DFT results

crystal; space group; theory; remark; log moment slope with log volume; hydrostatic bulk modulus [GPa]
intermetallic Sc₄TiGa₅; P4/mmm, #123; DFT (r2SCAN); -; 1.21; 86.2
HfTi₂SnC (hafnium titanium tin carbide); P4/mmm, #123; DFT (r2SCAN); -; 3.09; 150
intermetallic Ba₂SrCaRh; P4/mmm, #123; DFT (r2SCAN); -; 4.95; 18.9
Ba₃ScRu₂O₉ (barium scandium ruthenium oxide); P3̄m1, #164; DFT (r2SCAN); -; 0.15; 167
NbFeNiRh; Pmmm; DFT (r2SCAN); -; 1.28; 214
intermetallic Sc₈Ni₂Zn; C2/m, #12; DFT (r2SCAN); -; 0.92; 65.3
Ta₂MnFeIr₂Zn₂; P4̄m2, #115; DFT (r2SCAN); -; 1.20; 197
BaPrMn2O5; P4/mmm; r2SCAN+U; 4f moments left out; 0.25; 125